{"formula": "NaCl-type rubidium hydride", "xc": "rSCAN", "cell volume (Z = 4) [Å³]": 213.8}